{"compound": "Ti3O", "space_group": "P312, #149", "method": "DFT (r2SCAN)", "E_above_hull [meV/atom]": 10, "cohesive energy Ec [eV/atom]": 5.74, "electronic DOS g(EF) [per eV per atom]": 0.52, "band-structure Sommerfeld coefficient γ_band [mJ/(mol K²)]": 4.92, "D_calc [g cm⁻³]": 4.90}
{"compound": "LiZrPd", "space_group": "P4/nmm, #129", "method": "DFT (r2SCAN)", "E_above_hull [meV/atom]": 0.0, "cohesive energy Ec [eV/atom]": 4.26, "electronic DOS g(EF) [per eV per atom]": 0.38, "band-structure Sommerfeld coefficient γ_band [mJ/(mol K²)]": 2.70, "D_calc [g cm⁻³]": 6.46}
{"compound": "Mg2Ag5Al5", "space_group": "Pmmm, #47", "method": "DFT (r2SCAN)", "E_above_hull [meV/atom]": 103, "cohesive energy Ec [eV/atom]": 2.99, "electronic DOS g(EF) [per eV per atom]": 0.29, "band-structure Sommerfeld coefficient γ_band [mJ/(mol K²)]": 8.2, "D_calc [g cm⁻³]": 5.47}
{"compound": "NbPd4", "space_group": "I4/m, #87", "method": "DFT (r2SCAN)", "E_above_hull [meV/atom]": 25, "cohesive energy Ec [eV/atom]": 4.93, "electronic DOS g(EF) [per eV per atom]": 0.69, "band-structure Sommerfeld coefficient γ_band [mJ/(mol K²)]": 8.15, "D_calc [g cm⁻³]": 11.3}
{"compound": "BaCa3Ag2", "space_group": "C2/m, #12", "method": "DFT (r2SCAN)", "E_above_hull [meV/atom]": 57, "cohesive energy Ec [eV/atom]": 2.50, "electronic DOS g(EF) [per eV per atom]": 0.75, "band-structure Sommerfeld coefficient γ_band [mJ/(mol K²)]": 10.56, "D_calc [g cm⁻³]": 3.72}
{"compound": "Cu2AuZn2", "space_group": "P4/mbm, #127", "method": "DFT (r2SCAN)", "E_above_hull [meV/atom]": 67, "cohesive energy Ec [eV/atom]": 2.91, "electronic DOS g(EF) [per eV per atom]": 0.25, "band-structure Sommerfeld coefficient γ_band [mJ/(mol K²)]": 3.00, "D_calc [g cm⁻³]": 11.08, "formation enthalpy with spin-orbit coupling [eV/atom]": -0.082}
{"compound": "Mg6Pd2Au", "space_group": "P42/mnm, #136", "method": "DFT (r2SCAN)", "E_above_hull [meV/atom]": 46, "cohesive energy Ec [eV/atom]": 2.91, "electronic DOS g(EF) [per eV per atom]": 0.28, "band-structure Sommerfeld coefficient γ_band [mJ/(mol K²)]": 5.94, "D_calc [g cm⁻³]": 5.69, "formation enthalpy with spin-orbit coupling [eV/atom]": -0.485}
{"compound": "YMg2Ga2", "space_group": "I4/mmm", "method": "DFT (r2SCAN)", "E_above_hull [meV/atom]": 15, "cohesive energy Ec [eV/atom]": 3.09, "electronic DOS g(EF) [per eV per atom]": 0.31, "band-structure Sommerfeld coefficient γ_band [mJ/(mol K²)]": 3.65, "D_calc [g cm⁻³]": 4.35}
{"compound": "Ca4Cu3Al", "space_group": "Pmm2, #25", "method": "DFT (r2SCAN)", "E_above_hull [meV/atom]": 55, "cohesive energy Ec [eV/atom]": 3.07, "electronic DOS g(EF) [per eV per atom]": 0.62, "band-structure Sommerfeld coefficient γ_band [mJ/(mol K²)]": 11.60, "D_calc [g cm⁻³]": 3.15}
{"compound": "Y2Pt2Bi", "space_group": "P4/mbm, #127", "method": "DFT (r2SCAN)", "E_above_hull [meV/atom]": 79, "cohesive energy Ec [eV/atom]": 5.54, "electronic DOS g(EF) [per eV per atom]": 0.43, "band-structure Sommerfeld coefficient γ_band [mJ/(mol K²)]": 5.05, "D_calc [g cm⁻³]": 11.34, "formation enthalpy with spin-orbit coupling [eV/atom]": -1.107}
{"compound": "LaMg2AuSn", "space_group": "I4mm", "method": "DFT (r2SCAN)", "E_above_hull [meV/atom]": 0.0, "cohesive energy Ec [eV/atom]": 3.49, "electronic DOS g(EF) [per eV per atom]": 0.39, "band-structure Sommerfeld coefficient γ_band [mJ/(mol K²)]": 4.60, "D_calc [g cm⁻³]": 6.73, "formation enthalpy with spin-orbit coupling [eV/atom]": -0.697}
{"compound": "CuAg4Zn5", "space_group": "P4/mmm, #123", "method": "DFT (r2SCAN)", "E_above_hull [meV/atom]": 22, "cohesive energy Ec [eV/atom]": 2.32, "electronic DOS g(EF) [per eV per atom]": 0.25, "band-structure Sommerfeld coefficient γ_band [mJ/(mol K²)]": 5.8, "D_calc [g cm⁻³]": 9.17}
{"compound": "ZrNbAs", "space_group": "I4/mmm, #139", "method": "DFT (r2SCAN)", "E_above_hull [meV/atom]": 36, "cohesive energy Ec [eV/atom]": 5.95, "electronic DOS g(EF) [per eV per atom]": 0.49, "band-structure Sommerfeld coefficient γ_band [mJ/(mol K²)]": 3.48, "D_calc [g cm⁻³]": 7.78}
{"compound": "Ti3PdN", "space_group": "Pm-3m, #221", "method": "DFT (r2SCAN)", "E_above_hull [meV/atom]": 15, "cohesive energy Ec [eV/atom]": 5.70, "electronic DOS g(EF) [per eV per atom]": 0.43, "band-structure Sommerfeld coefficient γ_band [mJ/(mol K²)]": 5.05, "D_calc [g cm⁻³]": 6.40}
{"compound": "HfTiNb2", "space_group": "F-43m, #216", "method": "DFT (r2SCAN)", "E_above_hull [meV/atom]": 79, "cohesive energy Ec [eV/atom]": 5.90, "electronic DOS g(EF) [per eV per atom]": 1.19, "band-structure Sommerfeld coefficient γ_band [mJ/(mol K²)]": 11.24, "D_calc [g cm⁻³]": 9.02, "formation enthalpy with spin-orbit coupling [eV/atom]": 0.069}
{"compound": "Pd3S2", "space_group": "C2/c, #15", "method": "DFT (r2SCAN)", "E_above_hull [meV/atom]": 114, "cohesive energy Ec [eV/atom]": 3.92, "electronic DOS g(EF) [per eV per atom]": 0.45, "band-structure Sommerfeld coefficient γ_band [mJ/(mol K²)]": 5.25, "D_calc [g cm⁻³]": 7.62}
{"compound": "Lu2BiO2", "space_group": "I4/mmm, #139", "method": "DFT (r2SCAN)", "E_above_hull [meV/atom]": 0.0, "cohesive energy Ec [eV/atom]": 6.19, "electronic DOS g(EF) [per eV per atom]": 0.11, "band-structure Sommerfeld coefficient γ_band [mJ/(mol K²)]": 1.25, "D_calc [g cm⁻³]": 10.33, "formation enthalpy with spin-orbit coupling [eV/atom]": -2.859}
{"compound": "Y2NiSn4", "space_group": "Amm2", "method": "DFT (r2SCAN)", "E_above_hull [meV/atom]": 27, "cohesive energy Ec [eV/atom]": 4.30, "electronic DOS g(EF) [per eV per atom]": 0.37, "band-structure Sommerfeld coefficient γ_band [mJ/(mol K²)]": 6.09, "D_calc [g cm⁻³]": 7.06, "formation enthalpy with spin-orbit coupling [eV/atom]": -0.590}
{"compound": "La4NiGe3", "space_group": "Pmm2, #25", "method": "DFT (r2SCAN)", "E_above_hull [meV/atom]": 128, "cohesive energy Ec [eV/atom]": 4.75, "electronic DOS g(EF) [per eV per atom]": 0.76, "band-structure Sommerfeld coefficient γ_band [mJ/(mol K²)]": 14.40, "D_calc [g cm⁻³]": 6.58}
{"compound": "La3NbPd12", "space_group": "P4/mmm, #123", "method": "DFT (r2SCAN)", "E_above_hull [meV/atom]": 19, "cohesive energy Ec [eV/atom]": 4.92, "electronic DOS g(EF) [per eV per atom]": 0.16, "band-structure Sommerfeld coefficient γ_band [mJ/(mol K²)]": 6.1, "D_calc [g cm⁻³]": 10.48}
{"compound": "TaNi6In", "space_group": "P4/mmm, #123", "method": "DFT (r2SCAN)", "E_above_hull [meV/atom]": 0.0, "cohesive energy Ec [eV/atom]": 5.02, "electronic DOS g(EF) [per eV per atom]": 0.13, "band-structure Sommerfeld coefficient γ_band [mJ/(mol K²)]": 2.48, "D_calc [g cm⁻³]": 10.97, "formation enthalpy with spin-orbit coupling [eV/atom]": -0.243}
{"compound": "PrCoSi", "space_group": "P4/nmm, #129", "method": "DFT (r2SCAN)", "E_above_hull [meV/atom]": 0.0, "electronic DOS g(EF) [per eV per atom]": 0.31, "band-structure Sommerfeld coefficient γ_band [mJ/(mol K²)]": 2.22, "D_calc [g cm⁻³]": 6.47, "net magnetic moment excluding 4f moments [μB per formula unit]": 0.00}
{"compound": "LaRhSn2", "space_group": "Cmcm, #63", "method": "DFT (r2SCAN)", "E_above_hull [meV/atom]": 26, "cohesive energy Ec [eV/atom]": 4.79, "electronic DOS g(EF) [per eV per atom]": 0.35, "band-structure Sommerfeld coefficient γ_band [mJ/(mol K²)]": 3.24, "D_calc [g cm⁻³]": 8.36, "formation enthalpy with spin-orbit coupling [eV/atom]": -0.817}
{"compound": "La5Co2Ag2", "space_group": "Cmce, #64", "method": "DFT (r2SCAN)", "E_above_hull [meV/atom]": 115, "cohesive energy Ec [eV/atom]": 3.91, "electronic DOS g(EF) [per eV per atom]": 0.80, "band-structure Sommerfeld coefficient γ_band [mJ/(mol K²)]": 17.01, "D_calc [g cm⁻³]": 7.14}
{"compound": "Mg2CuIn", "space_group": "P63/mmc, #194", "method": "DFT (r2SCAN)", "E_above_hull [meV/atom]": 42, "cohesive energy Ec [eV/atom]": 2.52, "electronic DOS g(EF) [per eV per atom]": 0.26, "band-structure Sommerfeld coefficient γ_band [mJ/(mol K²)]": 2.48, "D_calc [g cm⁻³]": 4.92}
{"compound": "CoIr4Ga3", "space_group": "I4/mmm, #139", "method": "DFT (r2SCAN)", "E_above_hull [meV/atom]": 0.0, "cohesive energy Ec [eV/atom]": 5.56, "electronic DOS g(EF) [per eV per atom]": 0.18, "band-structure Sommerfeld coefficient γ_band [mJ/(mol K²)]": 3.36, "D_calc [g cm⁻³]": 15.86, "formation enthalpy with spin-orbit coupling [eV/atom]": -0.313}
{"compound": "Zr3TaNi2", "space_group": "Fmm2, #42", "method": "DFT (r2SCAN)", "E_above_hull [meV/atom]": 50, "cohesive energy Ec [eV/atom]": 5.98, "electronic DOS g(EF) [per eV per atom]": 0.81, "band-structure Sommerfeld coefficient γ_band [mJ/(mol K²)]": 11.40, "D_calc [g cm⁻³]": 9.08, "formation enthalpy with spin-orbit coupling [eV/atom]": -0.258}
{"compound": "Ag3Zn", "space_group": "P4/mmm, #123", "method": "DFT (r2SCAN)", "E_above_hull [meV/atom]": 11, "cohesive energy Ec [eV/atom]": 2.54, "electronic DOS g(EF) [per eV per atom]": 0.27, "band-structure Sommerfeld coefficient γ_band [mJ/(mol K²)]": 2.52, "D_calc [g cm⁻³]": 9.84}
{"compound": "YCoBC", "space_group": "P4/nmm, #129", "method": "DFT (r2SCAN)", "E_above_hull [meV/atom]": 61, "cohesive energy Ec [eV/atom]": 6.10, "electronic DOS g(EF) [per eV per atom]": 0.52, "band-structure Sommerfeld coefficient γ_band [mJ/(mol K²)]": 4.92, "D_calc [g cm⁻³]": 5.84}
{"compound": "Mg2Ir2Al", "space_group": "P4/mbm, #127", "method": "DFT (r2SCAN)", "E_above_hull [meV/atom]": 84, "cohesive energy Ec [eV/atom]": 4.84, "electronic DOS g(EF) [per eV per atom]": 0.15, "band-structure Sommerfeld coefficient γ_band [mJ/(mol K²)]": 1.80, "D_calc [g cm⁻³]": 9.13, "formation enthalpy with spin-orbit coupling [eV/atom]": -0.567}
{"compound": "CaCu5-type lanthanum pentanickel (LaNi5)", "space_group": "P6/mmm, #191", "method": "DFT (r2SCAN)", "E_above_hull [meV/atom]": 0.0, "cohesive energy Ec [eV/atom]": 4.77, "electronic DOS g(EF) [per eV per atom]": 0.70, "band-structure Sommerfeld coefficient γ_band [mJ/(mol K²)]": 9.84, "D_calc [g cm⁻³]": 8.56, "measured": "Sommerfeld coefficient 34.32 mJ/(mol K²) (calorimetry), density 8.3 g/cm³"}
{"compound": "Ca4Ni3In16", "space_group": "P4/mmm", "method": "DFT (r2SCAN)", "E_above_hull [meV/atom]": 34, "cohesive energy Ec [eV/atom]": 2.99, "electronic DOS g(EF) [per eV per atom]": 0.38, "band-structure Sommerfeld coefficient γ_band [mJ/(mol K²)]": 20.7, "D_calc [g cm⁻³]": 6.81}